Computed values

With r²SCAN+rVV10, we obtain for KLa₄Te₅ (space group Immm) a reflectance trough wavelength of 560 nm and a dip reflectance of 14 %.
With r²SCAN+rVV10, we obtain for CsK₂Ag₂Cl₇ (space group I4/mmm) a reflectance trough wavelength of 410 nm and a dip reflectance of 1 %.